DFT results

We ran r2SCAN+rVV10 on AuAgSb$_4$ (P2/m, monoclinic) and found that its permittivity at 633 nm (ε1) is -35 and its permittivity at 633 nm (ε2) is 31.
When InZn$_2$Mg$_2$ (Cmmm, orthorhombic) is calculated with r2SCAN meta-GGA, the permittivity at 633 nm (ε1) is -21 and the permittivity at 633 nm (ε2) is 27.